Computed values

When SnCoEr (Pnma, no. 62) is calculated with r2SCAN meta-GGA, the non-4f contribution to the total magnetic moment is 0.00 μB per formula unit. When double perovskite IrNd2LiO6 is calculated with r2SCAN meta-GGA, the non-4f contribution to the total magnetic moment is 0.00 μB per formula unit.